We ran r²SCAN+U on Ba2FeWO6 in Immm and found that its ⟨q_Bader⟩(Ba) is 1.60 e, its ⟨q_Bader⟩(Fe) is 1.52 e, its ⟨q_Bader⟩(W) is 3.14 e and its ⟨q_Bader⟩(O) is -1.31 e. We ran hybrid DFT (HSE06) on hexagonal Li₈CoO₆ in P6₃cm, No. 185 and found that its calculated E_gap is 2.6 eV.